DFT results

DFT-PBE run on Hf6C5 [C2/m] finished: unit-cell volume (22 atoms) = 301.7 Å³
DFT-r2SCAN run on Co2NiSn4 [R-3m] finished: unit-cell volume (hexagonal axes) = 376.8 Å³, number of atoms in the cell = 21